Calculated properties

Within r2SCAN+U, IrFeAc2O8 (No. 2) is found to have an E above hull of 173 meV per atom, a density ρ of 8.34 g/cm^3 and a DFT+SOC formation energy of -2.121 eV/atom.